## Zn3Ta2O8 (space group C2/c)
DFT (r2SCAN) results
self-trapped electron level depth: 1.45 eV
self-trapping energy of the electron polaron: 0.40 eV
Ta-centered electron polaron level depth: 1.45 eV

## AlAu4Ca2Zn3 (space group P-4m2, no. 115)
DFT (r2SCAN) results
elastic constant C11: 82.1 GPa
elastic constant C12: 72.9 GPa
elastic constant C13: 85.3 GPa
elastic constant C33: 105 GPa
elastic constant C44: 20.0 GPa
elastic constant C66: 14.1 GPa

## Fr6OTe2 (space group P-3m1, no. 164)
r2SCAN+rVV10 results
volume: 44.0 Å^3/atom

## AcIO8Tc2 (space group P-3m1, no. 164)
hybrid DFT (HSE06) results
calculated direct band gap: 2.35 eV
calculated energy gap including spin-orbit interaction: 1.97 eV
calculated min. direct gap (incl. SOC): 2.02 eV

## MnRhRuSn (space group F-43m, no. 216)
r2SCAN + spin-orbit coupling results
Ru orbital moment for magnetization along [1 −1 1]: -0.019 μB
Ru orbital moment for magnetization along [110]: -0.006 μB

## Ca2CuPt4Si3 (space group P-4m2, no. 115)
DFT (r2SCAN) results
CIELAB lightness L*: 79
CIELAB red-green coordinate a*: -1
CIELAB b*: 8
colour coordinate C* (CIELAB): 8

## (102)-oriented BeCdN4Si2 surface (space group I-4, no. 82)
DFT (r2SCAN) results
γ_surf: 1.94 J m-2

## IrTe2 (space group P-1, no. 2)
vdW-DF-cx results
formation energy: -0.24 eV per atom

## O3S (space group P21/c, no. 14)
r2SCAN+rVV10 results
Bader partial charge averaged over S sites: 3.85 e
Bader partial charge averaged over O sites: -1.28 e

## CuHgO6Se2 (space group P21/c, no. 14)
hybrid DFT (HSE06) results
remark: in its own antiferromagnetic order
magnetization M: 0.00 μB/atom

## AgAuZn2 (space group P4/mmm, no. 123)
DFT (r2SCAN) results
modulus of rigidity: 24 GPa
tensile modulus: 67 GPa

## PbS4Sn (space group P21/c, no. 14)
LC-ωPBE results
calculated bandgap: 4.76 eV

## Au2HgS3SiTe (space group Cm, no. 8), (001) biaxial strain, ε = +2.25%
DFT (PBEsol) results
volume: 23.7 Å^3/atom

## Co2Mn3 (space group R-3m, no. 166)
DFT (r2SCAN) results
plasma frequency: 2.60 eV
rms band velocity at the Fermi level: 2.05 ×10⁵ m/s
product of resistivity and mean free path: 17.0 ×10⁻¹⁶ Ω m²
ωp,min: 2.20 eV
maximum Drude plasma frequency: 2.78 eV
ρλ product along the best axis: 15.6 ×10⁻¹⁶ Ω m²

## Ag2K2Se4Zr (space group C222, no. 21)
r2SCAN+rVV10 results
effective mass of electrons along the crystallographic b axis: 0.40 m_e
conduction-band effective mass along a: 0.41 m_e
electron effective mass along [001]: 0.55 m_e

## BaKPS4 (space group Pnma, no. 62)
r2SCAN and r2SCAN+rVV10 results
optical dielectric constant: 3.83
lattice contribution to the permittivity ε_latt: 4.48
refraction index: 1.96
optical anisotropy Δn: 0.070
reflectivity below the band gap: 0.105
clamped-ion polarisability: 22.2 Å³ per formula unit